r2SCAN meta-GGA gives orthorhombic Pt$_{2}$P (Cmc2$_{1}$, orthorhombic) a first-neighbor distance r(Pt–P) of 2.26 Å.

r2SCAN meta-GGA gives rhombohedral MgHfZr$_{2}$ (R$\bar{3}$m, rhombohedral) a first-neighbor distance r(Hf–Zr) of 3.13 Å and a smallest magnesium–magnesium separation d$_{min}$ of 3.19 Å.

r²SCAN+rVV10 predicts that orthorhombic TlMnPuSe$_{3}$ (Cmcm, orthorhombic) has a first-neighbor distance r(Mn–Se) of 2.48 Å, a first-neighbor distance r(Pu–Se) of 2.92 Å and a first-neighbor distance r(Tl–Se) of 3.36 Å.

r2SCAN meta-GGA gives monoclinic Na$_{2}$HAsO$_{4}$ (P2$_{1}$, monoclinic) a first-neighbor distance r(H–O) of 1.03 Å, a first-neighbor distance r(As–O) of 1.66 Å and a first-neighbor distance r(Na–O) of 2.28 Å.

r2SCAN meta-GGA gives orthorhombic NbMoNi$_{6}$ (Pmm2, orthorhombic) a smallest nickel–nickel separation d$_{min}$ of 2.45 Å, a first-neighbor distance r(Mo–Ni) of 2.51 Å and a first-neighbor distance r(Nb–Ni) of 2.51 Å.

r2SCAN meta-GGA predicts that hexagonal La$_{3}$Co$_{3}$Ag (P6$_{3}$/m, hexagonal) has a smallest cobalt–cobalt separation d$_{min}$ of 2.35 Å, a first-neighbor distance r(La–Co) of 2.77 Å and a first-neighbor distance r(La–Ag) of 3.38 Å.

r2SCAN meta-GGA gives tetragonal TaV$_{5}$Sn$_{2}$ (P$\bar{4}$m2, tetragonal) a smallest vanadium–vanadium separation d$_{min}$ of 2.46 Å, a first-neighbor distance r(Ta–V) of 2.56 Å and a first-neighbor distance r(V–Sn) of 2.78 Å.

r²SCAN+rVV10 predicts that Cs3Sn2Cl7 (I4/mmm) has a first-neighbor distance r(Sn–Cl) of 2.76 Å and a first-neighbor distance r(Cs–Cl) of 3.39 Å.